Simulation summary

compound  symmetry  method  result
C8H20Cu3N2O14P4  P-1, #2  r2SCAN+rVV10 shifted to the HSE06 gap  direct-transition absorption onset at α = 1 × 10⁴ cm⁻¹ 4.11 eV; calculated blueshift of the absorption onset from the bandgap 0.09 eV; direct-transition absorption onset at α = 10 × 10⁴ cm⁻¹ 4.18 eV; linear absorption coefficient (direct transitions, 589 nm) 0.00 per μm; maximum theoretical PV efficiency for a 0.5-micrometer-thick absorber (direct absorption only) 0.0 %
skutterudite rhodium triarsenide  -  OFR2  formation energy per atom -0.49 eV per atom